| crystal | space group | system | method | remark | result |
|---|---|---|---|---|---|
| NaLiMn(CO3)(PO4) | P2_1, No. 4 | - | r2SCAN+U | - | net spin moment 0.3 μB/atom |
| LiAgTe | Cmme, No. 67 | - | MGGAC | - | hole conductivity effective mass (directional harmonic mean) 0.594 m0 |
| corundum (Al2O3) | - | Be on the Al site, in the growth limit that most favours this defect | r2SCAN with HSE06 band edges | - | defect formation energy at the valence band maximum (q = +3) 1.97 eV; defect formation energy at the valence band maximum (q = +2) 2.17 eV; defect formation energy at the valence band maximum (q = +1) 2.41 eV; defect formation energy at the valence band maximum (q = 0) 2.25 eV; defect formation energy at the valence band maximum (q = -1) 4.38 eV |
| LaScN2 | Cmmm, No. 65 | lattice parameters set to YScN2 values | r²SCAN | - | near-Fermi-level density of states (DOS, window half-width ≈ 0.4 eV) 0.132 states/eV per atom |
| ScHfPd4Si2 | Amm2 | - | HSE06 | - | near-Fermi-level density of states (DOS, window half-width ≈ 0.2 eV) 0.334 states/eV per atom |
| Ca4Nb2O9 | P2_1/c, No. 14 | neutral O-site vacancy, oxygen-rich environment | HSE06 | - | E_form 6.2 eV |
| MgGa6Sn2 | C2/m, No. 12 | - | r²SCAN | - | bare Drude plasma energy 7.80 eV; unscreened plasma energy (minimum over polarisation directions) 7.21 eV; lowest plasmon energy ħω_pl 13.65 eV; plasmonic quality factor −ε1/ε2 at 633 nm 1.7; fraction of incident sunlight absorbed by an opaque specimen 13 %; T_lum (film thickness 10 nm) 10 % |
| Y3ScAl4 | P4/mmm | (101) surface, ending in half a plane of Sc over Al | r²SCAN | - | Δz of surface Sc (positive away from the slab center) -0.20 angstrom |
| Cd2BeTe3 | C2, No. 5 | - | r2SCAN+rVV10 | - | volume per atom 30 Å3/atom |
| ordered ZnS0.6Te0.4 | C2, No. 5 | +3% axial strain in the [010] direction | HSE06 | - | lowest q = 0 optical phonon frequency ν_opt (minus sign if imaginary) 75.06 cm-1 |
| CsNaBiF6 | P-31c, No. 163 | - | r2SCAN shifted to the HSE06 gap | - | no(589 nm) 1.51; refractive index at 589 nm for light polarized along c 1.50 |
| LiSrZnF6 | P312, No. 149 | - | mBEEF | doubtful: a missing or small moment may come from starting with too little spin, or none | near-Fermi-level density of states (DOS, window half-width ≈ 0.2 eV) 1.046 states/eV per atom |